DFT results

| Crystal | Symmetry | experiment | Method | Result |
|---|---|---|---|---|
| LaIr2GeSi | I4mm | - | PBEsol + SOC | resistivity at 300 K with current parallel to a 36 micro-ohm cm; ρ (I ∥ c) at 300 K 13 micro-ohm cm |
| PtSi2 | Pnnm | - | r²SCAN | resistivity at 300 K with current parallel to a 35 micro-ohm cm; b-axis resistivity at 300 K 17 micro-ohm cm; ρ (I ∥ c) at 300 K 46 micro-ohm cm |
| YPdAuSi2 | I-4m2 | - | PBEsol + SOC | resistivity at 300 K with current parallel to a 17 micro-ohm cm; ρ (I ∥ c) at 300 K 9.1 micro-ohm cm |
| TaW3 | Immm | - | r²SCAN | resistivity at 300 K with current parallel to a 4.2 micro-ohm cm; b-axis resistivity at 300 K 4.1 micro-ohm cm; ρ (I ∥ c) at 300 K 4.5 micro-ohm cm |
| Ta8Rh | I4/mmm | - | r²SCAN | resistivity at 300 K with current parallel to a 35 micro-ohm cm; ρ (I ∥ c) at 300 K 14 micro-ohm cm |
| ThRhSi3 | I4mm | - | PBEsol + SOC | resistivity at 300 K with current parallel to a 23 micro-ohm cm; ρ (I ∥ c) at 300 K 50 micro-ohm cm |
| Zr3O | R-3c | - | r²SCAN | resistivity at 300 K with current parallel to a 82 micro-ohm cm; ρ (I ∥ c) at 300 K 36 micro-ohm cm |
| Ni2Si (dinickel silicide) | P-62m | Ni2Si (orthorhombic, Pnma): resistivity = 25 μΩ cm (approximate) | r²SCAN | resistivity at 300 K with current parallel to a 16 micro-ohm cm; ρ (I ∥ c) at 300 K 10 micro-ohm cm |
| GeSbTe3 | R3m | - | r²SCAN | resistivity at 300 K with current parallel to a 42 micro-ohm cm; ρ (I ∥ c) at 300 K 110 micro-ohm cm |
| ThPtIn | P-62m | - | PBEsol + SOC | resistivity at 300 K with current parallel to a 69 micro-ohm cm; ρ (I ∥ c) at 300 K 33 micro-ohm cm |
| Sc3NiC4 | Immm | - | r²SCAN | resistivity at 300 K with current parallel to a 22 micro-ohm cm; b-axis resistivity at 300 K 34 micro-ohm cm; ρ (I ∥ c) at 300 K 92 micro-ohm cm |
| IrAl4Ge | I4_1/amd | - | r²SCAN | resistivity at 300 K with current parallel to a 17 micro-ohm cm; ρ (I ∥ c) at 300 K 17 micro-ohm cm |
| Co2Al3 | I4/mmm | - | GGA-PBEsol | resistivity at 300 K with current parallel to a 16 micro-ohm cm; ρ (I ∥ c) at 300 K 84 micro-ohm cm |
| YAgSb2 | P4/nmm | - | r²SCAN | resistivity at 300 K with current parallel to a 18 micro-ohm cm; ρ (I ∥ c) at 300 K 100 micro-ohm cm |
| Zr4BN | Imma | - | r²SCAN | resistivity at 300 K with current parallel to a 27 micro-ohm cm; b-axis resistivity at 300 K 35 micro-ohm cm; ρ (I ∥ c) at 300 K 36 micro-ohm cm |